DFT results

MgZnS2 (I-42d) by r2SCAN meta-GGA -> Cv (T = 50 K) 20.0 J/(mol K), Cv (T = 100 K) 46.8 J/(mol K), Cv (T = 200 K) 77.6 J/(mol K), Cv (T = 298 K) 88.4 J/(mol K), Cv (T = 600 K) 96.8 J/(mol K), Cv (T = 1000 K) 98.8 J/(mol K)
Mo₄NbV₅ (P4/mmm) by r2SCAN meta-GGA -> distance to the convex hull 28 meV/atom, crystal binding energy relative to isolated atoms 5.32 eV/atom, density of states at the Fermi level 0.90 per eV per atom, γ_band 21.3 mJ/(mol K²), ρ 8.34 g cm⁻³
La5Ga5Al2 (C2/m) by r2SCAN meta-GGA -> distance to the convex hull 84 meV/atom, crystal binding energy relative to isolated atoms 4.03 eV/atom, density of states at the Fermi level 0.58 per eV per atom, γ_band 16.3 mJ/(mol K²), ρ 5.81 g cm⁻³
CoInO₆Sr₃ (R-3c) by r2SCAN+U -> Cv (T = 50 K) 34 J/(mol K), Cv (T = 100 K) 98 J/(mol K), Cv (T = 200 K) 184 J/(mol K), Cv (T = 298 K) 224 J/(mol K), Cv (T = 600 K) 260 J/(mol K), Cv (T = 1000 K) 268 J/(mol K)
Ga₃OsTb (Pm-3m) by r2SCAN meta-GGA (remark: 4f levels left out) -> distance to the convex hull 8 meV/atom, density of states at the Fermi level 0.39 per eV per atom, γ_band 4.60 mJ/(mol K²), ρ 10.63 g cm⁻³, formation enthalpy with spin-orbit coupling -0.555 eV/atom
AgAl₃Pd₁₂ (P4/mmm) by r2SCAN meta-GGA -> distance to the convex hull 49 meV/atom, crystal binding energy relative to isolated atoms 4.39 eV/atom, density of states at the Fermi level 0.79 per eV per atom, γ_band 29.6 mJ/(mol K²), ρ 10.32 g cm⁻³
BiSr₆Zn₂ (Immm) by r2SCAN meta-GGA -> distance to the convex hull 56 meV/atom, crystal binding energy relative to isolated atoms 2.13 eV/atom, density of states at the Fermi level 0.58 per eV per atom, γ_band 12.24 mJ/(mol K²), ρ 4.13 g cm⁻³, formation enthalpy with spin-orbit coupling -0.348 eV/atom
Au₇BiSr₂ (P-4m2) by r2SCAN meta-GGA -> distance to the convex hull 66 meV/atom, crystal binding energy relative to isolated atoms 3.47 eV/atom, density of states at the Fermi level 0.31 per eV per atom, γ_band 7.2 mJ/(mol K²), ρ 12.28 g cm⁻³, formation enthalpy with spin-orbit coupling -0.468 eV/atom